Calculated properties

GaFe8 (I4/mmm), (1 1 0) face by r²SCAN → r2SCAN energy change on adsorption of N2 without dissociation -1.10 eV